{"formula": "orthorhombic Na2PdPtIn4 intermetallic", "sg": "Amm2", "xc": "DFT-r2SCAN", "states at the Fermi level per eV per atom of its element (Pd 4d)": 0.17, "states at the Fermi level per eV per atom of its element (Pt 5d)": 0.25, "states at the Fermi level per eV per atom of its element (In 5s)": 0.075, "states at the Fermi level per eV per atom of its element (In 5p)": 0.50}
{"formula": "TaPtSi", "sg": "Pnma", "case": "(210) surface", "xc": "DFT-r2SCAN", "surface energy [J/m2]": 1.8}
{"formula": "cubic TiNi4Au intermetallic", "sg": "F-43m", "xc": "DFT-HSE06", "density of states within about 0.2 eV of the Fermi level [states/eV per atom]": 0.371}
{"formula": "tetragonal NaZn2InTe4 (sodium zinc indium telluride)", "sg": "I-42m", "xc": "r2SCAN+rVV10", "nearest neighbours (Zn–Te) [Å]": 2.67, "nearest neighbours (In–Te) [Å]": 2.80, "nearest neighbours (Na–Te) [Å]": 2.92}
{"formula": "LaRhGa2Al4", "sg": "P4/mmm", "xc": "DFT-r2SCAN", "elastic constant (C11) [GPa]": 187, "elastic constant (C12) [GPa]": 48.0, "elastic constant (C13) [GPa]": 61.3, "elastic constant (C33) [GPa]": 173, "elastic constant (C44) [GPa]": 66.6, "elastic constant (C66) [GPa]": 58.3}
{"formula": "monoclinic W4Mo3 intermetallic", "sg": "C2/m", "case": "(001) facet, film 10.4 angstroms in thickness", "xc": "BEEF-vdW", "remark": "doubtful: it includes the strain energy of another functional's geometry", "surface energy [J/m2]": 3.9}
{"formula": "CaFe2O4-type BaGd2O4", "case": "at a temperature of 300 K", "xc": "DFT-r2SCAN", "median speed (heat carriers along the worst direction) [km/s]": 1.9, "median lifetime (heat carriers along the worst direction) [ps]": 20}
{"formula": "monoclinic InTeAt", "sg": "P21/c", "xc": "r2SCAN+rVV10", "band centre from the valence band top (filled shells, Te 5p) [eV]": -2.12, "electrons per atom (filled shells, At 6p)": 5.2, "band centre from the valence band top (filled shells, At 6p) [eV]": -1.32}
{"formula": "tetragonal Ag4Au4Bi intermetallic", "sg": "I4/mmm", "xc": "DFT-r2SCAN", "interband ε2 (3 eV)": 7.3, "interband ε2 (5 eV)": 4.6}
{"formula": "Ge3(BF4)F5", "sg": "P21/c", "xc": "r2SCAN+rVV10 shifted to the HSE06 gap", "onset of direct absorption at 1 per μm [eV]": 6.40, "computed onset above band gap [eV]": 0.06, "onset of direct absorption at 10 per μm [eV]": 6.51, "direct absorption at 589 nm [per μm]": 0.00, "efficiency of an ideal solar cell 0.5 μm thick by direct absorption [%]": 0.0}
{"formula": "V2Pt6B", "sg": "Fm-3m", "xc": "TPSS", "density of states within about 0.2 eV of the Fermi level [states/eV per atom]": 0.914, "spin polarisation near the Fermi level [%]": 95.99, "largest spin moment on one atom [μB]": 2.156}
{"formula": "monoclinic K2CeYSe4 (potassium cerium yttrium selenide)", "sg": "P2/m", "xc": "r2SCAN+rVV10", "mean Bader basin volume (K) [Å³]": 21.5, "mean Bader basin volume (Ce) [Å³]": 21.2, "mean Bader basin volume (Y) [Å³]": 15.6, "mean Bader basin volume (Se) [Å³]": 39.8}
{"formula": "russellite Bi2WO6", "case": "Bi–W antisite pair, charge: 0", "xc": "DFT-r2SCAN", "energy to exchange two nearby atoms [eV]": 2.15}
{"formula": "tetragonal SrCaSF2", "sg": "P4/mmm", "case": "superlattice with a 2 + 2 repeat", "xc": "M05-2X", "computed band gap [eV]": 6.4}
{"formula": "monoclinic Li2TbSbSe4", "sg": "P2/m", "xc": "DFT-r2SCAN", "remark": "4f levels left out", "computed least direct gap [eV]": 1.80, "computed band gap with spin-orbit coupling [eV]": 1.31, "computed least direct gap with spin-orbit coupling [eV]": 1.73}
{"formula": "orthorhombic CoNiSi (cobalt nickel silicide)", "sg": "Pnma", "xc": "DFT-r2SCAN", "plasma frequency [eV]": 3.65, "rms Fermi velocity [×10⁵ m/s]": 3.07, "resistivity times mean free path [×10⁻¹⁶ Ω m²]": 13.3, "lowest plasma frequency [eV]": 3.42, "highest plasma frequency [eV]": 3.80, "resistivity times mean free path along best axis [×10⁻¹⁶ Ω m²]": 11.1}